Simulation summary

| Formula | Symmetry | Method | Result |
|---|---|---|---|
| LiMgFeO3 | Imm2 | r²SCAN+U | shear modulus 110 GPa; Young's modulus 266 GPa |
| Sr4Pt2Al3 | C2/m | r2SCAN | shear modulus 20.8 GPa; Young's modulus 52.8 GPa; Poisson ratio 0.27; density 5.44 g/cm³; hydrostatic bulk modulus 36.6 GPa; universal anisotropy index 0.90 |
| ScCoAl | Cmcm | r2SCAN | shear modulus 59 GPa; Young's modulus 151 GPa |
| Sr2Pt2Cu | Immm | r2SCAN | shear modulus 33.3 GPa; Young's modulus 87.4 GPa; Poisson ratio 0.31; density 9.20 g/cm³; hydrostatic bulk modulus 76.2 GPa; universal anisotropy index 0.52 |
| Ir5Ga6 | Immm | r2SCAN | shear modulus 78.1 GPa; Young's modulus 208 GPa; Poisson ratio 0.33; density 14.3 g/cm³; hydrostatic bulk modulus 206 GPa; universal anisotropy index 0.14 |
| Y14Cu2P6S7 | R-3m | r2SCAN | shear modulus 54 GPa; Young's modulus 136 GPa |
| BaSr2In6O12 | P-6 | r2SCAN | shear modulus 64.5 GPa; Young's modulus 168 GPa; Poisson ratio 0.30; density 6.91 g/cm³; hydrostatic bulk modulus 142 GPa; universal anisotropy index 0.10 |
| Pd9Al2Te | P4/mmm | r2SCAN | shear modulus 46.1 GPa; Young's modulus 127 GPa; Poisson ratio 0.37; density 10.4 g/cm³; hydrostatic bulk modulus 168 GPa; universal anisotropy index 0.88 |